First-principles data

KInO2 (P-3m1); LDA; conventional cell volume (Z = 1): 56.52 Å³
Ge5Si3 (Cm); AM05; conventional cell volume: 352.4 Å³; number of atoms in the cell: 16; volume per atom: 22.03 Å³
Mg4Au3As (R-3m); r²SCAN; conventional cell volume (hexagonal axes): 434.4 Å³; number of atoms in the cell: 24; volume per atom: 18.10 Å³
RuPt4 (I4/m); GGA-PBEsol; conventional cell volume (Z = 2): 146.7 Å³